Simulation summary

filled skutterudite Fe₄P₁₂Pr | PBE0 (remark: 4f moments left out) | net magnetic moment 0.59 μB per formula unit
Mn₂P₂Sr [P3̄m1] | LDA+U (remark: other calculations of this phase find no net moment) | net magnetic moment 3.00 μB per formula unit
PrRbS₃Zn [Cmcm] | r2SCAN+rVV10 (remark: 4f moments left out) | net magnetic moment 0.00 μB per formula unit
FeNi₂O₃ [P3̄m1] | vdW-DF-C09 (remark: not the ground state) | net magnetic moment 6.80 μB per formula unit